| compound | space group | functional | calculated band gap Eg [eV] |
|---|---|---|---|
| BeCd4Te5 | Imm2 | DFT-HSE06 | 1.83 |
| Ca2Cl8Pd | C2/m | DFT-HSE06 | 2.04 |